{"compound": "Rb3SeF", "space_group": "Pm-3m", "method": "r²SCAN+rVV10", "density [g/cm³]": 3.90, "energy above competing phases [meV/atom]": -9, "cohesive energy [eV/atom]": 3.15}
{"compound": "Rb3Sc2Cl9", "space_group": "R-3c", "method": "r²SCAN+rVV10", "rms displacement along one axis at 298 K (Rb) [Å]": 0.182, "rms displacement along one axis at 298 K (Sc) [Å]": 0.132, "rms displacement along one axis at 298 K (Cl) [Å]": 0.162}
{"compound": "Ge25Si25Te50 glass (at.%)", "method": "r²SCAN+rVV10", "remark": "a learned potential made the glass; its conductivities tend to be high", "Cahill-Pohl minimum thermal conductivity at 300 K [W/(m K)]": 0.33, "Cahill-Pohl minimum thermal conductivity at high temperature [W/(m K)]": 0.34, "longitudinal speed of sound [km/s]": 2.83, "transverse speed of sound [km/s]": 1.59}
{"compound": "Ba2Cu2Te2S", "space_group": "C2/m", "method": "r²SCAN+rVV10", "bulk modulus [GPa]": 46}